First-principles data

We ran DFT-LDA on Y2Be2SiO7 (P21) and found that its net moment is 0.00 μB/formula unit.
When MnFeGa₂ (Fm-3m) is calculated with HSE (remark: another spin order may be lower), the total spin moment is 6.54 μB/formula unit.
We ran r2SCAN+rVV10 on MgCd₃Te₄ (Amm2) and found that its magnetic moment is 0.00 μB per formula unit.
We ran r²SCAN on Ti2BeAlB (Amm2) and found that its net moment is 0.00 μB/formula unit.